Calculated properties

1. sodium thallium indium bromide (Na₂TlInBr₄) in #10, uniaxial strain ε = +1.5% along [100]: HSE06 wavenumber of the lowest-lying optical phonon at the Brillouin zone centre (negative if imaginary) 29.76 cm^-1